Computed values

ZrTaS2Te2 [P3m1], neutral Ta-on-Zr antisite, 24-atom cell, from the pure elements by r2SCAN+D3(BJ) => formation energy 1.87 eV
Ir1 O8 Ru1 Sr4 [Cmmm] by HISS => maximum spin magnetic moment on a single atom 1.669 μ_B
Cu1 Sb1 V1 [P4/nmm] by r²SCAN (remark: The state that began with all its spins parallel has lost its moments, and lies 77 meV per spin above this order in r2SCAN, which is far less than parallel spins do in the model. So its spins don't follow the model, and none of these values can be relied on) => antiferromagnetic ordering temperature 538 K, mean-field ordering temperature 978 K, Weiss temperature θ$_W$ -1070 K, energy span of the magnon dispersion 458 meV, maximum magnon propagation speed 120 km s⁻¹
Ga2 Hf1 Nb1 [Amm2] by r²SCAN (remark: metallic, and in good metals electrons carry most of the heat) => K/μ 2.02, longitudinal acoustic velocity 5.02 km s⁻¹, transverse speed of sound 2.75 km s⁻¹, average elastic wave velocity v$_m$ 3.06 km s⁻¹, T$_D$ 352 K, glass limit of κ$_{lat}$ 0.87 W/m-K
O6 Pd2 Pt1 Tc1 [Cmmm] by HSE => density of electronic states g(E) within roughly 0.2 eV on either side of the Fermi level 0.287 states/eV per atom
O11 Ti4 Y2 [C2/c] by r²SCAN => dω/dP of the highest-frequency phonon 5.1 cm-1/GPa, Grüneisen constant of the highest-frequency vibration 0.84, B 135 GPa
SrMg2Al2N4 [Cm] by r²SCAN => peak electromechanical coupling k² of the shear thickness mode 3.7 %, maximum e$_{31}$,f 0.76 C/m², energy-harvesting figure of merit FOM_max 4.3 GPa
Ag$_2$CmO$_4$ [C2/c] by r²SCAN => convex hull distance ΔE$_{hull}$ 0.0 meV per atom, E$_{coh}$ per atom 4.39 eV per atom, crystallographic density D$_x$ 9.49 g cm⁻³, M$_{tot}$ 6 μB per formula unit, E$_{form}$ (SOC) -1.405 eV per atom
Fm-3m Rh(110) on Pmc21 AlGaN2(100) [wurtzite (11-20)], fit 2 by r2SCAN+rVV10 => shortest film–substrate distance 2.04 Å, interface dipole Δ -0.359 eV
In3 Ir2 Ti3 [P-62m] by r²SCAN => Drude plasma energy ħΩ_p 2.05 eV, root-mean-square Fermi velocity 3.23 ×10⁵ m/s, product of resistivity and mean free path 40.1 ×10⁻¹⁶ Ω m², ω$_p$,min 1.62 eV, plasma frequency along the direction where it is highest 2.70 eV, ρλ along the most favorable axis 25.6 ×10⁻¹⁶ Ω m²
Al1 Cd1 I1 O6 [P-31c] by r²SCAN => one-dimensional r.m.s. amplitude of vibration of cadmium atoms at 0 K 0.037 Å, one-dimensional r.m.s. amplitude of vibration of aluminum atoms at 0 K 0.044 Å, one-dimensional r.m.s. amplitude of vibration of iodine atoms at 0 K 0.028 Å, one-dimensional r.m.s. amplitude of vibration of oxygen atoms at 0 K 0.053 Å
Au2 Bi1 Ca3 [P-3m1] by r2SCAN+rVV10 => calculated energy band gap 0.00 eV
Cs3K2TlBr6 [C2/m] by HSE => calculated minimum vertical gap between the valence and conduction bands 4.72 eV, calculated SOC-corrected band gap 4.36 eV, calculated smallest direct gap including spin–orbit coupling (SOC) 4.44 eV
As1 Ca2 Ge3 Ni4 [P4mm] by r²SCAN => absorption cross section per particle volume (C$_{abs}$/V) for a small sphere immersed in water, 400 to 700 nm 20 μm²/μm³, absorption cross section per particle volume (C$_{abs}$/V) for a small sphere immersed in water, 700 to 1350 nm 9.8 μm²/μm³
MgRh4Si6 [I-42m] by r²SCAN => absorption cross section per particle volume (C$_{abs}$/V) for a small sphere immersed in water, 400 to 700 nm 9.8 μm²/μm³, absorption cross section per particle volume (C$_{abs}$/V) for a small sphere immersed in water, 700 to 1350 nm 6.6 μm²/μm³
BeO (11-20)/ZrN (100) interface by r2SCAN+rVV10 (remark: this method missed its lab check) => zero-frequency relative permittivity of the film's bulk crystal in the out-of-plane direction 6.71, bulk high-frequency dielectric constant of the film material along the film normal 2.95
Ba1 Cs4 O12 Pu3 [R-3] by r2SCAN+U => convex hull distance ΔE$_{hull}$ 45 meV per atom, crystallographic density D$_x$ 7.23 g cm⁻³
ordered Hf$_{0.5}$Zr$_{0.5}$O$_2$ [I4$_1$/a], -1% biaxial strain in the (001) plane by MACE-MPA-0 (machine-learned potential) => strain energy 3.944 meV per atom, ⟨σ$_∥$⟩ (tension positive) -5.549 GPa
Ac1 Ni1 O4 Sr1 [I4mm] by r2SCAN+U => calculated energy band gap 0.00 eV
Al3 La2 Ni2 [C2/m] by r²SCAN => 5d-projected electron count per La site in the occupied bands 2.3, La 5d-band center vs. E$_F$ (occupied states) -1.91 eV, 4f-projected electron count per La site in the occupied bands 0.2, La 4f-band center vs. E$_F$ (occupied states) -1.42 eV, 3d-projected electron count per Ni site in the occupied bands 8.9, Ni 3d-band center vs. E$_F$ (occupied states) -1.98 eV
Fe2 O8 P2 Zn1 [C2/c] by r2SCAN+U => average Bader charge of Zn 1.45 e, average Bader charge of Fe 1.52 e, average Bader charge of P 3.87 e, average Bader charge of O -1.53 e
Am$_2$CmN$_3$ [P-3m1] by r²SCAN => abs(m$_{spin}$) on Am (SOC) 5.39 μ_B, size of the spin moment μ$_S$ per curium atom with spin-orbit interaction included 6.30 μ_B, abs(m$_{spin}$) on N (SOC) 0.28 μ_B, net spin magnetic moment including spin–orbit interaction 18.49 μB per formula unit
Ti2Ge3Si [C2221], at 600 K by r²SCAN => median heat-carrier MFP 40 nm, median velocity of the phonons responsible for heat conduction 3.4 km s⁻¹, median lifetime of heat-carrying phonons 10 ps
Cu8 In3 Mg1 [R3m] by r²SCAN => modulus of rigidity 49.4 GPa, modulus of elasticity 130 GPa, Poisson's ratio 0.31, crystallographic density D$_x$ 8.42 g cm⁻³, bulk modulus 117 GPa, universal elastic anisotropy index 0.17
Fe1 Ni1 Pt1 [Imm2] by r2SCAN, harmonic => min ω$_{opt}$(Γ) (r2SCAN, < 0 if imaginary) 137 cm^-1, highest Γ-point phonon frequency without LO-TO splitting (r2SCAN) 231 cm^-1, lowest cell-doubling phonon frequency (r2SCAN, negative if imaginary) 58 cm^-1, max. imag. phonon freq. (r2SCAN, listed as negative, 0 if none) 0 cm^-1, highest r2SCAN phonon frequency 276 cm^-1, average phonon frequency ⟨ω⟩ calculated with r2SCAN 167 cm^-1
Al1 Cr5 S8 [F-43m] by r²SCAN => one-dimensional r.m.s. amplitude of vibration of aluminum atoms at 0 K 0.050 Å, one-dimensional r.m.s. amplitude of vibration of chromium atoms at 0 K 0.043 Å, one-dimensional r.m.s. amplitude of vibration of sulfur atoms at 0 K 0.048 Å
Hf1 S2 Se2 Sn1 [C2] by GGA-PBEsol => effective mass of electrons 0.59 m_0
9R perovskite BaSiO$_3$ by GGA-PBEsol => Hill shear modulus 92.92 GPa, polycrystalline Young's modulus (Hill) 230.2 GPa, C11 271.8 GPa, C12 97.03 GPa, C13 45.47 GPa
Mg3 Pd1 Pt2 Sc3 [P-62m] by r²SCAN => ρλ figure of merit along the worst transport axis 26.5 ×10⁻¹⁶ Ω m²
Al12 Fe7 [P-1] by r2SCAN+DMFT at 600 K with a fixed double counting, paramagnetic => charge gap of the paramagnetic DMFT solution 0.0 eV, highest DMFT-calculated instantaneous local moment along the quantization axis 1.92 μ_B, long-time local moment from DMFT 0.99 μ_B
Ru2Al3 [P-3m1] by r²SCAN => E$_f$ -0.49 eV per atom
O3 Pm2 [P-3m1] by GGA-PBEsol => effective mass of electrons 0.73 m_0